Computed values

formula & space group & functional & volume of the unit cell (Z = 16) [Å³] \\
\hline
CuSc$_{2}$Te$_{2}$F$_{4}$ & Cmcm, no. 63 & r2SCAN+rVV10 & 2840 \\